Simulation summary

- BaSnO2Se in P4/mmm: r²SCAN+D3(BJ) conventional cell volume 95.06 Å³, number of formula units Z 1
- Pt5CdP in P4/mmm: DFT (PBE) unit-cell volume (Z = 1) 112.6 Å³